Within DFT (r2SCAN), NTi$_2$Zn MAX phase is found to have a temperature derivative of thermal pressure in the a direction at room temperature of 3.4 MPa/K, a b-axis thermal pressure coefficient at room temperature of 3.4 MPa/K and a temperature derivative of thermal pressure in the c direction at room temperature of 4.1 MPa/K.